Simulation summary

Task: estimate the r2SCAN result for Sr4Ag2N in I4/mmm, no. 139.
Answer: orbital-resolved DOS at E_F for Sr 4d (eV⁻¹ per Sr atom) 0.44, orbital-resolved DOS at E_F for Ag 4d (eV⁻¹ per Ag atom) 0.014 and orbital-resolved DOS at E_F for N 2p (eV⁻¹ per N atom) 0.15

Task: estimate the r2SCAN+rVV10 result for Nb4Pd3Se12 in C2/m, no. 12.
Answer: orbital-resolved DOS at E_F for Pd 4d (eV⁻¹ per Pd atom) 0.34, orbital-resolved DOS at E_F for Nb 4d (eV⁻¹ per Nb atom) 0.51 and orbital-resolved DOS at E_F for Se 4p (eV⁻¹ per Se atom) 0.24

Q: What does r2SCAN give for Hf2NbCu in P4/mmm, no. 123?
A: The orbital-resolved DOS at E_F for Hf 5d (eV⁻¹ per Hf atom) is 1.06, the orbital-resolved DOS at E_F for Nb 4d (eV⁻¹ per Nb atom) is 1.24 and the orbital-resolved DOS at E_F for Cu 3d (eV⁻¹ per Cu atom) is 0.17.

Q: What does r2SCAN give for InTi3S6 in R-3, no. 148?
A: The orbital-resolved DOS at E_F for In 5s (eV⁻¹ per In atom) is 0.014, the orbital-resolved DOS at E_F for In 5p (eV⁻¹ per In atom) is 0.13, the orbital-resolved DOS at E_F for Ti 3d (eV⁻¹ per Ti atom) is 1.01 and the orbital-resolved DOS at E_F for S 3p (eV⁻¹ per S atom) is 0.086.

Task: estimate the r2SCAN result for Hf3RhPd2Al3 in P-62m, no. 189.
Answer: orbital-resolved DOS at E_F for Hf 5d (eV⁻¹ per Hf atom) 0.87, orbital-resolved DOS at E_F for Rh 4d (eV⁻¹ per Rh atom) 0.44, orbital-resolved DOS at E_F for Pd 4d (eV⁻¹ per Pd atom) 0.22 and orbital-resolved DOS at E_F for Al 3p (eV⁻¹ per Al atom) 0.41

Task: estimate the r2SCAN result for V2Pd6Pt in C2/m, no. 12.
Answer: orbital-resolved DOS at E_F for V 3d (eV⁻¹ per V atom) 1.63, orbital-resolved DOS at E_F for Pd 4d (eV⁻¹ per Pd atom) 0.53 and orbital-resolved DOS at E_F for Pt 5d (eV⁻¹ per Pt atom) 0.57

Task: estimate the r2SCAN result for Ag3Au2Bi2 in C2/m, no. 12.
Answer: orbital-resolved DOS at E_F for Ag 4d (eV⁻¹ per Ag atom) 0.041, orbital-resolved DOS at E_F for Au 5d (eV⁻¹ per Au atom) 0.075, orbital-resolved DOS at E_F for Bi 6s (eV⁻¹ per Bi atom) 0.023 and orbital-resolved DOS at E_F for Bi 6p (eV⁻¹ per Bi atom) 0.56

Q: What does r2SCAN give for La2PtZn3Ge4 in P-4m2?
A: The orbital-resolved DOS at E_F for La 5d (eV⁻¹ per La atom) is 0.40, the orbital-resolved DOS at E_F for La 4f (eV⁻¹ per La atom) is 0.10, the orbital-resolved DOS at E_F for Pt 5d (eV⁻¹ per Pt atom) is 0.27, the orbital-resolved DOS at E_F for Zn 3d (eV⁻¹ per Zn atom) is 0.015, the orbital-resolved DOS at E_F for Ge 4s (eV⁻¹ per Ge atom) is 0.044 and the orbital-resolved DOS at E_F for Ge 4p (eV⁻¹ per Ge atom) is 0.33.